- Ti2RhIrAs2 in Pm, point defect N_As, 1b site (0.12, 0.5, 0.88): DD-RSH-CAM (0/-) defect level below the bottom of the conduction band 1.15 eV, (-/2-) defect level above the top of the valence band 0.80 eV, (-/2-) defect level below the bottom of the conduction band 0.76 eV, (2-/3-) defect level above the top of the valence band 1.03 eV, (2-/3-) defect level below the bottom of the conduction band 0.53 eV
- Sr3Al3Ge2SbO14 in P321, point defect N_O, 6g site at (0.16, 0.7, 0.33): r2SCAN with HSE06 band edges (3+/2+) defect level below the bottom of the conduction band 5.29 eV, (2+/+) defect level above the top of the valence band 1.23 eV, (2+/+) defect level below the bottom of the conduction band 4.24 eV, (+/0) defect level above the top of the valence band 1.32 eV, (+/0) defect level below the bottom of the conduction band 4.15 eV
- β-Ga2O3 in C2/m, Ti on Ga's site, site 4i at 0.34 0 0.19: HSE (remark: further charges may be stable) (+/0) defect level below the bottom of the conduction band 0.75 eV
- Ag2GaBO4 in I-4, point defect Si_B: r2SCAN with HSE06 band edges (remark: further charges may be stable) (+/0) defect level below the bottom of the conduction band 0.04 eV
- Ba2InGaO5 in Imma, point defect Sn_In: r2SCAN with HSE06 band edges (+/0) defect level below the bottom of the conduction band 0.02 eV
- 2H-MoS2, Nb_Mo-P_S: HSE (0/-) defect level below the bottom of the conduction band 1.29 eV, (-/2-) defect level above the top of the valence band 0.58 eV, (-/2-) defect level below the bottom of the conduction band 0.86 eV
- alpha-Si3N4, point defect Si_i: r2SCAN with HSE06 band edges (0/-) defect level below the bottom of the conduction band 1.97 eV, (-/2-) defect level above the top of the valence band 4.41 eV, (-/2-) defect level below the bottom of the conduction band 1.72 eV, (2-/4-) defect level above the top of the valence band 6.11 eV
- zircon-type ScPO4, point defect S_O: r2SCAN with HSE06 band edges (remark: further charges may be stable) (4+/2+) defect level below the bottom of the conduction band 6.20 eV
- RhF3 in R-3c, point defect Cl_F: r2SCAN with HSE06 band edges (+/0) defect level below the bottom of the conduction band 3.07 eV
- β-SnS in Cmcm, point defect In_Sn: r2SCAN+rVV10 with HSE06 band edges (remark: By its imaginary polar vibration the perfect crystal would distort at 0 K, and these numbers are for the undistorted form) (+/-) defect level below the bottom of the conduction band 0.41 eV
- rutile SnO2 in P42/mnm, point defect Ta_Sn: r2SCAN with HSE06 band edges (remark: further charges may be stable) (+/0) defect level below the bottom of the conduction band 0.02 eV
- wurtzite GaN, point defect Zr_Ga: HSE (remark: further charges may be stable) (+/0) defect level below the bottom of the conduction band 0.03 eV
- Ca2LaNbO6 in Pc, La vacancy: HSE (3+/2+) defect level below the bottom of the conduction band 4.79 eV, (2+/+) defect level below the bottom of the conduction band 4.03 eV, (+/0) defect level above the top of the valence band 1.58 eV, (+/0) defect level below the bottom of the conduction band 3.52 eV
- RbOH·H2O in Cmc21, point defect Sr_Rb: HSE (+/0) defect level below the bottom of the conduction band 0.15 eV
- BaZn2O3 in Immm, point defect Al_Zn: r2SCAN with HSE06 band edges (remark: further charges may be stable) (+/0) defect level below the bottom of the conduction band 0.01 eV
- Sr3Ta6Si4O26 in P-62m, point defect V_Ta: DD-RSH-CAM (remark: further charges may be stable) (3+/2+) defect level below the bottom of the conduction band 4.68 eV, (2+/0) defect level above the top of the valence band 2.91 eV, (2+/0) defect level below the bottom of the conduction band 3.45 eV, (0/-) defect level above the top of the valence band 3.26 eV, (0/-) defect level below the bottom of the conduction band 3.11 eV
- Pb2ZrTiO6 in R3m, Ni on Ti's site: r2SCAN with HSE06 band edges (2+/0) defect level below the bottom of the conduction band 3.66 eV, (0/-) defect level above the top of the valence band 1.05 eV, (0/-) defect level below the bottom of the conduction band 2.83 eV, (-/2-) defect level above the top of the valence band 1.10 eV, (-/2-) defect level below the bottom of the conduction band 2.78 eV